[r²SCAN+rVV10] AgPuBr5 (C2/c): Pu-projected spin moment magnitude from a calculation with spin-orbit coupling = 3.87 Bohr magnetons, total spin magnetic moment with spin-orbit coupling = 3.88 μB per formula unit
[phonons alone in r²SCAN, at 300 K] ordered NiIn0.5Ga0.5 (P-6m2), spin-orbit: if heavy: phonon-limited electrical resistivity at room temperature (r2SCAN, including any spin-orbit correction) = 8.79 μΩ cm, conduction-electron mean free path at room temperature calculated with r2SCAN plus any correction for spin-orbit interaction = 17.9 nm
[DFT-r2SCAN] Ca2 Pd5 Zn4 (Fmmm): computed bandgap energy = 0.0 eV
[DFT-r2SCAN] MgSi2B12 (Pnma), at 300 K: median MFP of heat-carrying phonons = 190 nm, median group velocity vg of the heat carriers = 7.2 km s⁻¹, median phonon lifetime (heat-carrying modes) = 22 ps
[DFT-r2SCAN] Fe5Zn4 (I4/mmm): atomic volume = 13 Å^3/atom
[r²SCAN+rVV10] C12H11N3 (P2_1): Pugh's ductility index (B/G) = 2.61, longitudinal speed of sound = 3.79 km s⁻¹, transverse elastic wave velocity vt = 1.91 km s⁻¹, average sound speed v_avg = 2.14 km s⁻¹, Debye temperature = 303 K, minimum phonon thermal conductivity = 0.96 W m⁻¹ K⁻¹
[PBEsol with spin–orbit coupling] Ca1 La1 Pt1 Zn1 (Amm2): unscreened plasma frequency = 3.0 eV, r.m.s. band velocity at the Fermi level = 0.36 ×10⁶ m/s, ω_log = 8.4 meV, λ-weighted rms phonon frequency √⟨ω²⟩ = 11 meV, EPC constant λ × second moment of the phonon energy ⟨ω²⟩ = 75 meV², phonon energy at 50% of the integrated e-ph coupling strength λ = 8.2 meV
[DFT-r2SCAN] Mg1 O6 Y2 Zr1 (P2_1/c): lattice vibrational free energy at 50 K = 63 meV/atom, lattice vibrational free energy at 100 K = 62 meV/atom, lattice vibrational free energy at 200 K = 53 meV/atom, lattice vibrational free energy at 298 K = 37 meV/atom, lattice vibrational free energy at 600 K = -49 meV/atom, lattice vibrational free energy at 1000 K = -220 meV/atom